Calculated properties

When ZnCo3Fe8O16 (P-4m2, tetragonal) is calculated with r2SCAN+U, the energy above hull is 8 meV/atom and the density is 5.20 g/cm³.
When Ba2MgHfSe5 (Cmc21) is calculated with r2SCAN+rVV10, the energy above hull is 45 meV/atom, the cohesive energy is 4.84 eV/atom, the density is 5.69 g/cm³ and the formation energy with spin-orbit coupling is -1.900 eV/atom.
When Sr3Te2Se (Immm, orthorhombic) is calculated with r2SCAN+rVV10, the energy above hull is 20 meV/atom, the cohesive energy is 4.39 eV/atom, the density is 4.75 g/cm³ and the formation energy with spin-orbit coupling is -2.130 eV/atom.
When K3Bi3US8 (R-3m, rhombohedral) is calculated with r2SCAN+rVV10, the energy above hull is 9 meV/atom, the cohesive energy is 3.85 eV/atom, the density is 4.82 g/cm³ and the formation energy with spin-orbit coupling is -1.040 eV/atom.
When YNi2PaO6 (P21/c) is calculated with r2SCAN+U, the energy above hull is 267 meV/atom, the density is 7.00 g/cm³ and the formation energy with spin-orbit coupling is -2.709 eV/atom.
We ran r2SCAN+U on RbNaNpCl6 (P-31c, trigonal) and found that its energy above hull is 4 meV/atom and its density is 3.01 g/cm³.
We ran r²SCAN on AgNpTiO6 (P-31c, trigonal) and found that its energy above hull is 74 meV/atom, its cohesive energy is 5.61 eV/atom, its density is 6.75 g/cm³ and its formation energy with spin-orbit coupling is -2.438 eV/atom.
When PbSnTeO6 (P-31c, trigonal) is calculated with r²SCAN, the energy above hull is 0.0 meV/atom, the cohesive energy is 4.25 eV/atom, the density is 6.86 g/cm³ and the formation energy with spin-orbit coupling is -1.381 eV/atom.
We ran r2SCAN+rVV10 on Rb2NaPuCl6 (P21/c, monoclinic) and found that its energy above hull is 26 meV/atom, its cohesive energy is 3.82 eV/atom, its density is 3.62 g/cm³ and its formation energy with spin-orbit coupling is -2.367 eV/atom.
When BaIn2Si3O10 (P21/m, monoclinic) is calculated with r²SCAN, the energy above hull is 0.0 meV/atom, the cohesive energy is 5.83 eV/atom and the density is 4.97 g/cm³.
When CaLa2Se4 (I-42d, tetragonal) is calculated with r2SCAN+rVV10, the energy above hull is 6 meV/atom, the cohesive energy is 5.41 eV/atom and the density is 5.75 g/cm³.
When MnIn2HfO6 (R3) is calculated with r2SCAN+U, the energy above hull is 57 meV/atom, the density is 7.43 g/cm³ and the formation energy with spin-orbit coupling is -2.478 eV/atom.
We ran r²SCAN on CeCrS3 (Pnma) and found that its energy above hull is 0.0 meV/atom, its cohesive energy is 5.01 eV/atom and its density is 4.94 g/cm³.
We ran r²SCAN on Cs2LiNp3O12 (R-3m, rhombohedral) and found that its energy above hull is 18 meV/atom, its cohesive energy is 5.40 eV/atom, its density is 6.22 g/cm³ and its formation energy with spin-orbit coupling is -2.667 eV/atom.
When Na2SrOsO6 (P21/c) is calculated with r²SCAN, the energy above hull is 24 meV/atom, the cohesive energy is 4.68 eV/atom, the density is 5.17 g/cm³ and the formation energy with spin-orbit coupling is -1.765 eV/atom.
When CHLiO2 (C2/c, monoclinic) is calculated with r2SCAN+rVV10, the energy above hull is 127 meV/atom, the cohesive energy is 4.90 eV/atom and the density is 1.49 g/cm³.
We ran r2SCAN+rVV10 on Sc2OCl2 (C2/m, monoclinic) and found that its energy above hull is 13 meV/atom, its cohesive energy is 5.47 eV/atom and its density is 3.00 g/cm³.
We ran r2SCAN+rVV10 on Fr2LiGdI6 (Fm-3m, cubic) and found that its energy above hull is 0.0 meV/atom, its density is 5.35 g/cm³ and its formation energy with spin-orbit coupling is -1.633 eV/atom.
When CaHfO3 (Imma) is calculated with r²SCAN, the energy above hull is 25 meV/atom, the cohesive energy is 7.02 eV/atom, the density is 6.88 g/cm³ and the formation energy with spin-orbit coupling is -3.626 eV/atom. In experiments on CaHfO3 (Pnma), the formation enthalpy is -3.755 eV/atom (298 K).
When C31H32BrN3O3 (P1, triclinic) is calculated with r2SCAN+rVV10, the energy above hull is 206 meV/atom, the cohesive energy is 4.93 eV/atom and the density is 1.47 g/cm³.
When Na2AcInS4 (Imma, orthorhombic) is calculated with r²SCAN, the energy above hull is 70 meV/atom, the cohesive energy is 4.03 eV/atom, the density is 4.41 g/cm³ and the formation energy with spin-orbit coupling is -1.539 eV/atom.
When InS (P63/mmc, hexagonal) is calculated with r2SCAN+rVV10, the energy above hull is 13 meV/atom, the cohesive energy is 3.55 eV/atom and the density is 4.61 g/cm³. Experiment gives InS (Pnnm) a density of 5.18 g/cm³.
When Na2PdSnF8 (P-1, triclinic) is calculated with r²SCAN, the energy above hull is 57 meV/atom, the cohesive energy is 3.88 eV/atom, the density is 4.11 g/cm³ and the formation energy with spin-orbit coupling is -2.499 eV/atom.
When Cs2Pu3RuO12 (C2/m, monoclinic) is calculated with r²SCAN, the energy above hull is 75 meV/atom, the cohesive energy is 5.20 eV/atom and the density is 6.76 g/cm³.